DFT results

C6H12MgO14P2 in P-1 by r2SCAN+rVV10 → elastic stiffness C45 -3.5 GPa, elastic stiffness C46 -2.6 GPa, elastic stiffness C56 5.7 GPa
Ir1 La2 Pd1 Si4 in Amm2 by DFT-r2SCAN → elastic stiffness C11 184 GPa, elastic stiffness C12 78.8 GPa, elastic stiffness C13 97.0 GPa, elastic stiffness C22 179 GPa, elastic stiffness C23 82.3 GPa, elastic stiffness C33 208 GPa
Ba2 F6 O1 V1 in Cc by r2SCAN+U → elastic stiffness C46 1.4 GPa
O7 P1 V1 Zn2 in Cm by DFT-r2SCAN → elastic stiffness C44 59.6 GPa, elastic stiffness C55 44.7 GPa, elastic stiffness C66 20.3 GPa, elastic stiffness C15 34.1 GPa, elastic stiffness C25 13.6 GPa, elastic stiffness C35 11.5 GPa
Al1 Zn11 Zr1 in C2/m by DFT-r2SCAN → elastic stiffness C44 85.0 GPa, elastic stiffness C55 71.8 GPa, elastic stiffness C66 69.3 GPa, elastic stiffness C15 0.8 GPa, elastic stiffness C25 -1.6 GPa, elastic stiffness C35 -0.9 GPa
Cu6 La2 Y1 in P6/mmm by DFT-r2SCAN → elastic stiffness C11 119 GPa, elastic stiffness C12 84.8 GPa, elastic stiffness C13 54.0 GPa, elastic stiffness C33 85.9 GPa, elastic stiffness C44 18.3 GPa
Li4Be3(PO4)3Cl sodalite by DFT-r2SCAN → elastic stiffness C11 123 GPa, elastic stiffness C12 48.1 GPa, elastic stiffness C44 54.8 GPa
Cl3 Cu1 K2 in Pnma by r2SCAN+rVV10 → elastic stiffness C44 12.9 GPa, elastic stiffness C55 15.5 GPa, elastic stiffness C66 11.3 GPa
La2 O2 S3 Sn1 in Pnma by DFT-r2SCAN → elastic stiffness C44 32.9 GPa, elastic stiffness C55 34.6 GPa, elastic stiffness C66 37.7 GPa
I3 Pr3 Ru1 in P2_1/m by r2SCAN+rVV10 → elastic stiffness C46 0.5 GPa
Ag1 Cr1 Se2 in R3m by DFT-r2SCAN → elastic stiffness C11 106 GPa, elastic stiffness C12 39.4 GPa, elastic stiffness C13 53.7 GPa, elastic stiffness C33 144 GPa, elastic stiffness C44 17.4 GPa, elastic stiffness C14 -3.8 GPa
Ca1 La2 Te4 in I-42d by r2SCAN+rVV10 and r2SCAN → elastic stiffness C11 99.1 GPa, elastic stiffness C12 23.0 GPa, elastic stiffness C13 25.6 GPa, elastic stiffness C33 91.0 GPa, elastic stiffness C44 20.7 GPa, elastic stiffness C66 22.3 GPa
Ge1 Mn1 O1 in Pmn2_1 by DFT-r2SCAN → elastic stiffness C11 156 GPa, elastic stiffness C12 43.3 GPa, elastic stiffness C13 72.1 GPa, elastic stiffness C22 170 GPa, elastic stiffness C23 51.8 GPa, elastic stiffness C33 174 GPa
Sr2LaRh in P4/nmm by DFT-r2SCAN → elastic stiffness C11 44.5 GPa, elastic stiffness C12 17.7 GPa, elastic stiffness C13 11.6 GPa, elastic stiffness C33 34.6 GPa, elastic stiffness C44 8.8 GPa, elastic stiffness C66 11.3 GPa
Pt3Ag5 in R-3m by DFT-r2SCAN → elastic stiffness C11 249 GPa, elastic stiffness C12 128 GPa, elastic stiffness C13 110 GPa, elastic stiffness C33 241 GPa, elastic stiffness C44 34.9 GPa, elastic stiffness C14 17.3 GPa
CaPdAuBi in F-43m by DFT-r2SCAN (remark: elastically unstable) → elastic stiffness C11 76.2 GPa, elastic stiffness C12 79.0 GPa, elastic stiffness C44 31.8 GPa